monoclinic ordered PbCdS1.5Te0.5 (space group Cm, #8), -0.8% uniaxial strain along [010] / PBEsol (remark: doubtful: this method may have relaxed the cell to another structure than the given one) / computed min. direct gap: 0.870 eV
W2GaSi3 (space group P4mm) / r2SCAN / ρλ product along the least favorable axis: 43.3 ×10⁻¹⁶ Ω m²
LiSrZnF6 (space group P312), +1.5% biaxial strain in the (0001) plane / r2SCAN / V/N: 13 Å³/atom
orthorhombic ScPd6Au5 (space group Immm, #71) / r2SCAN / second-order elastic constant C44: 80.7 GPa / second-order elastic constant C55: 51.2 GPa / second-order elastic constant C66: 74.9 GPa
tetragonal Ba4Bi3O10 (space group I4/mmm, #139) / r2SCAN / partial DOS of Ba 5d states at E_F per eV and Ba atom: 0.009 / partial DOS of Bi 6s states at E_F per eV and Bi atom: 0.22 / partial DOS of Bi 6p states at E_F per eV and Bi atom: 0.053 / partial DOS of O 2p states at E_F per eV and O atom: 0.15
monoclinic TaPCl (space group Cm, #8), +2% biaxial strain in the (001) plane / vdW-DF-C09 / DOS within ~0.2 eV of E_F: 0.346 states/eV per atom / strain-induced change in total energy: 7.065 meV/atom / average in-plane stress (tensile positive): 3.110 GPa
tetragonal Sr2Bi (space group I4/mmm, #139), (100) surface plane / r²SCAN+rVV10 / surface energy σ: 0.6 J/m^2
LiMnCuAl (space group F-43m), (210) surface / r2SCAN / vacuum work function: 3.8 eV
monoclinic CaNiP2O7 (space group P21/c, #14) / HSE06 / computed E_g: 5.6 eV
orthorhombic ordered Mg0.25Cd0.75Te (space group Amm2, #38) / r²SCAN+rVV10 / c_V(298 K): 0.221 J/(g K)
tetragonal Y2Ir4AlGe3 (space group P-4m2, #115) / r2SCAN / CIE 1976 lightness: 75 / CIELAB a* (+ red, − green): 0.00 / b* value: 1 / CIELAB chroma C*: 1
monoclinic Ca2AgSbO6 (space group P21/m, #11), 121Sb Mössbauer parameters / r2SCAN / Sb IS vs. InSb: 7.72 mm/s / signed quadrupole coupling constant (QCC) of Sb: 7.13 mm/s / electric field gradient V_zz at Sb: -16.3 ×10²¹ V/m² / EFG asymmetry (Sb): 0.27